Calculated properties

Q: What does DFT-r2SCAN give for the Ti-Ni-Pd compound Ti₆NiPd₅ (C2/m)?
A: The logarithmic derivative of the magnetic moment with respect to volume is 1.00.

Q: What does DFT-r2SCAN give for the Ca-Zn-Ga compound Ca₈Zn₂Ga (C2/m)?
A: The logarithmic derivative of the magnetic moment with respect to volume is 1.39 and the hydrostatic bulk modulus is 24.5 GPa.

Task: estimate the DFT-r2SCAN result for the strontium manganese iridium phosphide SrMnIrP₂ (I-4m2).
Answer: logarithmic derivative of the magnetic moment with respect to volume 1.00 and hydrostatic bulk modulus 74.8 GPa

Task: estimate the DFT-r2SCAN result for the V-Cr-Pd compound V₅Cr₄Pd (P4/mmm).
Answer: logarithmic derivative of the magnetic moment with respect to volume 4.05 and hydrostatic bulk modulus 137 GPa

Q: What does DFT-r2SCAN give for hexagonal BaVS3 (P63/mmc)?
A: The logarithmic derivative of the magnetic moment with respect to volume is 0.56 and the hydrostatic bulk modulus is 50.2 GPa.

Task: estimate the DFT-r2SCAN result for the Zr-Fe-Al compound Zr₃Fe₈Al (P3m1).
Answer: logarithmic derivative of the magnetic moment with respect to volume 1.14 and hydrostatic bulk modulus 138 GPa

Task: estimate the DFT-r2SCAN result for ErCo12B6 (R-3m) (remark: 4f moments left out).
Answer: logarithmic derivative of the magnetic moment with respect to volume 1.73 and hydrostatic bulk modulus 222 GPa

Q: What does DFT-r2SCAN give for the yttrium iron ruthenium silicide Y₂FeRuSi₂ (P-4m2)?
A: The logarithmic derivative of the magnetic moment with respect to volume is 0.71 and the hydrostatic bulk modulus is 99.9 GPa.

Task: estimate the DFT-r2SCAN result for the Ni-Pt-Cu compound NiPt₂Cu (P4/mmm).
Answer: logarithmic derivative of the magnetic moment with respect to volume 0.90 and hydrostatic bulk modulus 223 GPa

Task: estimate the DFT-r2SCAN result for the Gd-Pd-Al compound GdPdAl (Pnma).
Answer: logarithmic derivative of the magnetic moment with respect to volume 0.06 and hydrostatic bulk modulus 98.9 GPa

Q: What does DFT-r2SCAN give for the yttrium cobalt indium germanide Y₄Co₂InGe₄ (C2/m)?
A: The logarithmic derivative of the magnetic moment with respect to volume is 1.50 and the hydrostatic bulk modulus is 91.9 GPa.

Q: What does DFT-r2SCAN give for the yttrium cobalt rhodium boride YCo₂RhB (P4/mmm)?
A: The logarithmic derivative of the magnetic moment with respect to volume is 4.01 and the hydrostatic bulk modulus is 133 GPa.

Q: What does DFT-r2SCAN give for the scandium vanadium silicide ScVSi (P4/nmm)?
A: The logarithmic derivative of the magnetic moment with respect to volume is 0.27 and the hydrostatic bulk modulus is 123 GPa.

Q: What does DFT-r2SCAN give for the magnesium iron cobalt carbide MgFe₂CoC (P4/mmm)?
A: The logarithmic derivative of the magnetic moment with respect to volume is 1.14 and the hydrostatic bulk modulus is 138 GPa.

Task: estimate the r²SCAN+U result for the strontium lanthanum manganese oxide SrLaMnO₄ (I4mm).
Answer: logarithmic derivative of the magnetic moment with respect to volume 0.24 and hydrostatic bulk modulus 148 GPa

Q: What does DFT-r2SCAN give for NiCu₄Ge₂S₇ (C2)?
A: The logarithmic derivative of the magnetic moment with respect to volume is 0.37 and the hydrostatic bulk modulus is 82.0 GPa.

Q: What does r²SCAN+U give for the bismuth magnesium iron oxide Bi₂MgFeO₆ (R3)?
A: The logarithmic derivative of the magnetic moment with respect to volume is 0.09 and the hydrostatic bulk modulus is 112 GPa.

Q: What does DFT-r2SCAN give for Rh₂SbO₆ (P4₂/mnm)?
A: The logarithmic derivative of the magnetic moment with respect to volume is 0.25 and the hydrostatic bulk modulus is 241 GPa.

Task: estimate the DFT-r2SCAN result for Sc8Zr (Fmm2).
Answer: logarithmic derivative of the magnetic moment with respect to volume 0.08 and hydrostatic bulk modulus 57.9 GPa

Task: estimate the DFT-r2SCAN result for Ti2Ni3Ir3 (Pmmm).
Answer: logarithmic derivative of the magnetic moment with respect to volume 5.24 and hydrostatic bulk modulus 256 GPa

Q: What does DFT-r2SCAN give for the Mn-Pd-In compound Mn₂Pd₈In (C2/m)?
A: The logarithmic derivative of the magnetic moment with respect to volume is 0.33 and the hydrostatic bulk modulus is 157 GPa.

Q: What does DFT-r2SCAN give for the chromium iron boride Cr₉FeB₆ (I4/m)?
A: The logarithmic derivative of the magnetic moment with respect to volume is 6.20 and the hydrostatic bulk modulus is 238 GPa.

Q: What does DFT-r2SCAN give for the Ho-Co-Ga compound Ho₆Co₂Ga (Immm) (remark: 4f moments left out)?
A: The logarithmic derivative of the magnetic moment with respect to volume is 4.96 and the hydrostatic bulk modulus is 57.9 GPa.

Task: estimate the DFT-r2SCAN result for the Mn-Pd-Zn compound MnPd₄Zn₃ (Pmmm).
Answer: logarithmic derivative of the magnetic moment with respect to volume 0.13 and hydrostatic bulk modulus 154 GPa

Task: estimate the DFT-r2SCAN result for the Ti-Fe-Ir compound Ti₃FeIr₂ (P4/mmm).
Answer: logarithmic derivative of the magnetic moment with respect to volume 2.80 and hydrostatic bulk modulus 205 GPa

Q: What does DFT-r2SCAN give for the nickel manganese nitride NiMn₂N₂ (I4/mmm)?
A: The logarithmic derivative of the magnetic moment with respect to volume is 0.81 and the hydrostatic bulk modulus is 173 GPa.

Task: estimate the DFT-r2SCAN result for the Ti-Pd-Au compound Ti₂PdAu₂ (Cmcm).
Answer: logarithmic derivative of the magnetic moment with respect to volume 0.76 and hydrostatic bulk modulus 157 GPa

Task: estimate the DFT-r2SCAN result for Co8Pt3 (C2/m).
Answer: logarithmic derivative of the magnetic moment with respect to volume 0.45 and hydrostatic bulk modulus 217 GPa

Q: What does DFT-r2SCAN give for Sc2Co (I4/mmm)?
A: The logarithmic derivative of the magnetic moment with respect to volume is 0.76 and the hydrostatic bulk modulus is 75.4 GPa.

Q: What does DFT-r2SCAN give for the barium hafnium iridium oxide Ba₂HfIrO₆ (R-3m)?
A: The logarithmic derivative of the magnetic moment with respect to volume is 0.06 and the hydrostatic bulk modulus is 134 GPa.

Task: estimate the DFT-r2SCAN result for the Ca-Sc-Mg compound CaSc₂Mg₃ (P4/mmm).
Answer: logarithmic derivative of the magnetic moment with respect to volume 0.41 and hydrostatic bulk modulus 40.5 GPa

Q: What does r²SCAN+rVV10 give for BaSrCuAl (R3m)?
A: The logarithmic derivative of the magnetic moment with respect to volume is -5.37 and the hydrostatic bulk modulus is 15.8 GPa.